When a (1 0 0)-oriented Sn2Pb3SSe4 surface in I4/mmm, tetragonal (6.4 Å slab) is calculated with r2SCAN+rVV10 (remark: doubtful), the work function φ is 4.05 eV.
We ran r2SCAN+rVV10 on ULi2GeTe4 in P2/m, monoclinic and found that its density of states effective mass for electrons is 4.1 m₀, its CB effective density of states at 300 K is 2.1e+20 per cm³, its energy separation to the next conduction band of the same spin is 0.16 eV, its effective mass (holes) is 0.80 m₀, its m*_DOS,h is 2.0 m₀ and its valence-band effective DOS at 300 K is 7.2e+19 per cm³.
When InCu2Y6 in Immm, orthorhombic is calculated with DFT-r2SCAN, the saturation magnetization is 0.023 T and the P(EF) is -19 %.
We ran DFT-r2SCAN on beta-ZrBaF6 and found that its r2SCAN band gap without spin-orbit coupling is 7.19 eV.
When NiTiH3 in Cmcm, orthorhombic is calculated with DFT-r2SCAN, the bulk elastic modulus is 164 GPa.
We ran DFT-HSE06 on ordered NbGa0.5Al1.5 in R-3m, rhombohedral (P = 3 GPa) (remark: without LO-TO splitting) and found that its ω_max(Γ) is 555 cm⁻¹.
We ran r2SCAN+rVV10 on C11H17N5O5 in C2, monoclinic and found that its mean C Bader volume is 7.4 Å^3, its mean H Bader volume is 4.9 Å^3, its mean O Bader volume is 15.9 Å^3 and its mean N Bader volume is 14.5 Å^3.
We ran r2SCAN with HSE06 band edges on a S-on-Si antisite defect in HgAg2SiS4 in I-42m, tetragonal and found that its (2-/-) double acceptor level above the valence band is 1.30 eV and its (2-/-) double acceptor level below the conduction band is 0.23 eV.
When substitutional Mg on the Al site in Al2Ca4Si2O11 in C2, monoclinic is calculated with r2SCAN with HSE06 band edges (remark: further charges may be stable), the no. of unpaired e⁻ (charge 0) is 1 and the no. of unpaired e⁻ (charge -1) is 0.00.
When apatite-type Sr5P3O12F is calculated with DFT-r2SCAN, the ⟨q_Bader⟩(Sr) is 1.69 e, the ⟨q_Bader⟩(P) is 3.86 e, the ⟨q_Bader⟩(O) is -1.60 e and the ⟨q_Bader⟩(F) is -0.86 e.
We ran r2SCAN+rVV10 on RhNbS4 in Pmn2_1, orthorhombic and found that its calculated band gap is 0.36 eV.
We ran r2SCAN with HSE06 band edges on an Al vacancy in ordered Ga0.5Al0.5N in I-42d, tetragonal and found that its (3-/2-) triple acceptor level above the valence band is 3.22 eV and its (3-/2-) triple acceptor level below the conduction band is 1.01 eV.
When Cu2Sc6O in P2_1/c, monoclinic is calculated with DFT-r2SCAN, the electron count per formula unit in the interstitial region is 0.68.
When a neutral Zr-on-La antisite defect in ZrLa6O12 in R-3, rhombohedral (calculated in a cell of 38 atoms) is calculated with DFT (LDA), the density of states within about 0.4 eV of the Fermi energy is 0.925 states/eV per atom.
When a (0 1 1)-oriented CuAsTe surface in Pnma, orthorhombic is calculated with DFT-PBEsol, the specific surface energy is 0.40 J/m^2.
We ran r2SCAN+rVV10 on Zr2NiTe4 in Cm, monoclinic and found that its solar energy absorption of an opaque layer is 55 %, its fraction of daylight transmitted by a 10-nm-thick film is 33 %, its hyperbolic spectral bandwidth Δ(ħω) is 0.00 eV and its mean interband ε″ (800–2500 nm) is 21.
When Ga2GeTe in I-42d, tetragonal (gap: G0W0, wavelength: 248, thickness: 500) is calculated with G0W0@r2SCAN, the calculated G0W0 band gap to which the spectrum is shifted is 1.18 eV.
When CdAg2SiTe3Se in Cm, monoclinic is calculated with DFT-HSE06, the calculated band gap is 1.14 eV.
When Ni2B in Fddd is calculated with DFT-r2SCAN, the real part ε1 of the complex permittivity for 633 nm light is -3.1 and the absorptive part ε2 of the complex permittivity for 633 nm light is 20.
When Sn2GeF6 in P-1 is calculated with r2SCAN shifted to the HSE06 gap, the zero-frequency electronic refractive index is 1.78, the ion-clamped dielectric constant is 3.17, the optical constant n at 589 nm is 1.83, the static electronic birefringence is 0.024, the birefringence Δn at 589 nm is 0.030 and the Abbe number (νd) is 21.
When R3m GeTe(11-20) on F-43m BeSe(110) is calculated with r2SCAN+rVV10 with HSE06 band edges, the hole barrier from GeTe into BeSe is 1.73 eV and the electron barrier from BeSe into GeTe is -0.90 eV.
We ran GW (G0W0@HSE06) on ScCsTe2 in P6_3/mmc, hexagonal (at the lattice parameters of RbScTe2) and found that its calculated smallest direct gap is 2.854 eV.
When ordered Ba0.5Ca0.5HPO4 in P2_1/c, monoclinic is calculated with DFT-r2SCAN, the mh* along c is 8.2 m₀, the b-axis hole mass mh,b is 9.4 m₀ and the effective mass of holes normal to the (100) plane is 41 m₀.
When Nb2Bi4PbO11Te in Pmc2_1, orthorhombic is calculated with Meep, on r2SCAN with the gap of HSE06, the wire-grid polarizer extinction ratio at 248 nm is 46.9 dB and the pass-axis transmittance of the wire grid at 248 nm is 39 %.